Simulation summary

Compound  Symmetry  System  expt.  Functional  Result
K3Ag2NiBr9  P21/m  -  -  r²SCAN+U+rVV10  Ag 4d PDOS at EF (states/eV/Ag atom) 0.42; Ni 3d PDOS at EF (states/eV/Ni atom) 0.096; Br 4p PDOS at EF (states/eV/Br atom) 0.26
YAgO2  Pnma  -  -  r²SCAN shifted to the HSE06 gap  index of refraction along a at a wavelength of 589 nm 2.29; refractive index at 589 nm for light polarized along b 2.27; refractive index n in the crystallographic c direction at λ = 589 nm 2.21
wulfenite (PbMoO4)  -  temperature: 300  thermal conductivity = 1.5 W/(m K) (along c)  r²SCAN+U  c-axis lattice thermal conductivity at 300 K from the Boltzmann transport equation with r2SCAN+U 1.19 W m⁻¹ K⁻¹
C13H9AlBCl6N  P-1  -  -  r²SCAN with spin–orbit coupling  magnitude of the valence-band spin splitting 0.00 meV; k-linear spin-splitting coefficient of the valence band 0.00 eV Å; CB spin splitting 0.00 meV; SOC-induced spin-splitting parameter α (conduction band) 0.00 eV Å
VO2  P21/c  -  -  r²SCAN+U  elastic stiffness constant C44 114 GPa; elastic stiffness constant C55 101 GPa; elastic stiffness constant C66 105 GPa; elastic stiffness constant C15 0.5 GPa; elastic stiffness constant C25 1.5 GPa; elastic stiffness constant C35 6.2 GPa
Rb2HgGeBr6  R-3  -  -  hybrid DFT (HSE06)  calculated band gap 0.99 eV
Sc2TeS  R3m  +1% biaxial strain in the (10-10) plane  -  DFT (PBEsol)  cell volume per atom 20.6 Å³/atom
CePt  Cmcm  +1.2% axial strain in the [100] direction  unstrained CePt (CrB type, Cmcm): band gap = 0 eV (a metal, no gap)  DFT (PBEsol)  calculated band gap 0.00 eV
ZrTi2Pd3  P4/mmm  -  -  DFT (r2SCAN)  worst-axis resistivity scaling figure of merit ρ0 × λ 9.68 ×10⁻¹⁶ Ω m²
K2MnS2  Ibam  -  -  r²SCAN+rVV10  K/G 2.48; longitudinal wave speed cL 4.32 km s⁻¹; shear sound velocity 2.21 km s⁻¹; average speed of sound 2.48 km s⁻¹; Debye temperature TD 249 K; glass limit of κ_lat 0.55 W m⁻¹ K⁻¹
Immm RbO(011) on P42/mnm ZnF2(100)  -  -  -  r²SCAN+rVV10  W_sep 0.36 J m-2; minimum atom–atom distance between film and substrate 2.77 Å; interfacial dipole energy -2.71 eV
MnTi3S6  R-3  -  -  DFT (r2SCAN)  formation enthalpy -1.51 eV atom⁻¹